Task: estimate the DFT-PBEsol result for Heusler TiRu₂Al in Fm3̄m.
Answer: electron-phonon coupling strength λ 0.483 and conduction-electron mean free path at 300 K 4.165 nm

Task: estimate the DFT-PBEsol result for C15 Pt2La in Fd-3m.
Answer: electron-phonon coupling strength λ 0.205 and conduction-electron mean free path at 300 K 9.837 nm

Q: What does DFT-r2SCAN give for rock-salt lanthanum monosulfide (under an applied pressure of 1.5 GPa)?
A: The electron-phonon coupling strength λ is 0.405 and the conduction-electron mean free path at 300 K is 6.959 nm.

Task: estimate the DFT-PBEsol result for titanium monosilicide in Fm3̄m (remark: doubtful).
Answer: electron-phonon coupling strength λ 0.303